{"formula": "BaO2Zn", "sg": "Cmcm", "xc": "DFT (r2SCAN)", "conduction-band effective mass along a [m0]": 0.32, "me* along c [m0]": 0.38, "electron effective mass along [010] [m0]": 0.41}
{"formula": "Cu2NiO4", "sg": "C2/c", "xc": "r2SCAN+U", "electron effective mass m* along a direction tilted 13° from the reciprocal axis a* [m0]": 3.9, "electron effective mass along [010] [m0]": 6.0, "effective mass mn* for electrons 13° away from the c axis [m0]": 6.7}
{"formula": "N2Na2Si", "sg": "Pbcn", "xc": "DFT (r2SCAN)", "me* along c [m0]": 0.34, "electron effective mass along [010] [m0]": 0.39, "conduction-band effective mass along a [m0]": 0.47}
{"formula": "C13H13NO2S", "sg": "P21", "xc": "r2SCAN+rVV10", "conduction-band effective mass along a [m0]": 2.6, "electron effective mass along [010] [m0]": 8.5, "me* (⊥ ab) [m0]": 44}
{"formula": "AlF9In2", "sg": "P321", "xc": "DFT (r2SCAN)", "me* (∥ ab) [m0]": 0.52, "me* along c [m0]": 0.55}
{"formula": "SrCaCdBiAs", "sg": "Cmc21", "xc": "r2SCAN+rVV10", "conduction-band effective mass along a [m0]": 0.15, "me* along c [m0]": 0.33, "electron effective mass along [010] [m0]": 0.39}
{"formula": "Br8Cd2Cs3Rb", "sg": "P-3m1", "xc": "r2SCAN+rVV10", "me* (∥ ab) [m0]": 0.41, "me* along c [m0]": 0.42}
{"formula": "YPaN2Te", "sg": "I4mm", "xc": "DFT (r2SCAN)", "me* (∥ ab) [m0]": 3.1, "me* along c [m0]": 1.7}
{"formula": "FeO8RbS2", "sg": "C2/m", "xc": "r2SCAN+U", "conduction-band effective mass along a [m0]": 15, "electron effective mass along [010] [m0]": 36}
{"formula": "AgBr8CeH2", "sg": "P-1", "xc": "r2SCAN+rVV10", "electron effective mass along [010] [m0]": 1.0, "me* (18° from [10−1]) [m0]": 12}
{"formula": "FeTeCl7", "sg": "P1", "xc": "r2SCAN+U+rVV10", "electron effective mass at 9° from the b axis [m0]": 22, "me* (20° from [10−1]) [m0]": 40}
{"formula": "CsNdTa2O7", "sg": "P4/mmm", "xc": "DFT (r2SCAN)", "me* (∥ ab) [m0]": 0.34}
{"formula": "Na2UV2O6", "sg": "C2/m", "xc": "r2SCAN+U", "electron effective mass along [010] [m0]": 0.89, "me* (8° from [101]) [m0]": 21}
{"formula": "Ag2PdAlF6", "sg": "P-1", "xc": "DFT (r2SCAN)", "electron effective mass m* along a direction tilted 13° from the reciprocal axis a* [m0]": 0.66, "electron effective mass at 7° from the normal to the ac plane [m0]": 0.81, "effective mass mn* for electrons 14° away from the c axis [m0]": 1.9}
{"formula": "AgAu2F12", "sg": "P-1", "xc": "r2SCAN+rVV10", "electron effective mass along [010] [m0]": 25}
{"formula": "Bi3S6Sb", "sg": "Cmc21", "xc": "r2SCAN+rVV10", "me* along c [m0]": 0.54, "conduction-band effective mass along a [m0]": 0.65, "electron effective mass along [010] [m0]": 1.4}
{"formula": "BiCu2F8Na", "sg": "I422", "xc": "DFT (r2SCAN)", "me* (∥ ab) [m0]": 20}
{"formula": "LaLuS3", "sg": "Cmcm", "xc": "DFT (r2SCAN)", "conduction-band effective mass along a [m0]": 0.39, "electron effective mass along [010] [m0]": 0.64, "me* along c [m0]": 0.74}
{"formula": "Ca2NpO4", "sg": "Pbam", "xc": "DFT (r2SCAN)", "me* along c [m0]": 3.0, "conduction-band effective mass along a [m0]": 7.7, "electron effective mass along [010] [m0]": 28}
{"formula": "C5H8LiNO4", "sg": "P212121", "xc": "r2SCAN+rVV10", "conduction-band effective mass along a [m0]": 4.1, "electron effective mass along [010] [m0]": 6.8, "me* along c [m0]": 11}
{"formula": "Fe2H6HfTh", "sg": "R-3m", "xc": "DFT (r2SCAN)", "me* (∥ ab) [m0]": 1.7, "me* along c [m0]": 5.1}
{"formula": "HfMg2S4", "sg": "P4122", "xc": "DFT (r2SCAN)", "me* (∥ ab) [m0]": 0.81, "me* along c [m0]": 0.63}
{"formula": "Ca4Nb2O9", "sg": "P1", "xc": "DFT (r2SCAN)", "effective electron mass at 7° to the a direction [m0]": 0.89, "me* (9° from [01−1]) [m0]": 2.5}